Calculated properties

According to HSE, Mg on In's site next to N on O's site in bixbyite In2O3 in Ia-3 (remark: the host may rearrange around Mg_In–N_O(+4)) has a net spin moment at charge +4 of 0 μB. According to HSE, N_O in monoclinic HfO2 (remark: the host may rearrange around N_O(+6); N_O(+6) may not be converged) has a net spin moment at charge +6 of 1 μB.